Calculated properties

With optB88-vdW, we obtain for ordered Sn$_{0.5}$Ge$_{0.5}$O (Cmc2$_1$) a cell volume V of 271.9 Å³ and a number of atoms in the cell of 16.
With SevenNet-l3i5+D3(BJ) (machine-learned potential), we obtain for Na$_2$CdTiO$_4$ (I$\bar{4}$) a unit-cell volume (Z = 2) of 241.3 Å³.